Calculated properties

We ran r²SCAN and r²SCAN+rVV10 on cubic ordered Hg0.25Cd0.75S in P-43m and found that its largest Pockels coefficient is 6.76 pm/V, its largest n3r is 106 pm/V, its largest n3r over the permittivity along the field is 9.26 pm/V and its refractive index is 2.501.
We ran r²SCAN on monoclinic CaHfSi2O7 in C2 and found that its largest Pockels coefficient is 2.87 pm/V, its largest n3r is 15.4 pm/V and its largest n3r over the permittivity along the field is 1.09 pm/V.